DFT results

Compound; Symmetry; Case; Theory; Result
Al4SbP3; P-43m; -; PBE; theoretical Eg 0.54 eV
Pt2Al3; P-3m1; -1.5% biaxial strain in the (0001) plane; PBEsol; "strain energy 6.789 meV atom⁻¹; average in-plane stress (tensile positive) -4.422 GPa"
KI2O5F; Pc; start: r²SCAN; G0W0@r2SCAN; "G0W0-corrected r2SCAN minimum direct band gap 5.57 eV; Eg,dir − Eg (G0W0 on r2SCAN) 0.07 eV"
CaTc2Si2; I4/mmm; -; r2SCAN with the coupling to phonons; electronic specific heat coefficient γ calculated with r2SCAN 14.95 mJ/(mol K²)